DFT results

GdNi4Sn [Cmmm] was studied in PET-OMat-S (machine-learned potential), where its minimum optical phonon frequency ω_min at the Γ point (imaginary modes negative) equals 75.19 cm⁻¹. Within r²SCAN, Y2LuAlO [P4/mmm] is found to have a minimum optical phonon frequency ω_min at the Γ point (imaginary modes negative) of 117.0 cm⁻¹.